Crystal & Symmetry & System & Functional & Lowest static frequency in the superlattice at 300 K by SCPH in a learned potential [cm⁻¹] & Static frequency of the softest mode that doubles the cell at 300 K by SCPH in a learned potential [cm⁻¹] & Anharmonicity σ, with zero-point motion, at 300 K by SCPH in a learned potential & Vibrational free energy at 300 K by SCPH in a learned potential [meV per atom] & Temperature from which it is stable by SCPH in a learned potential [K] & Anharmonicity σ, without zero-point motion, at 300 K by SCPH in a learned potential \\
\hline
BaZrN2 & P4/nmm & temperature: 300 & PET-OMAD, anharmonic (SCPH), on a structure that the potential relaxed and DFT didn't & 43 & 43 & 0.20 & 12.0 & 0.0 & 0.19 \\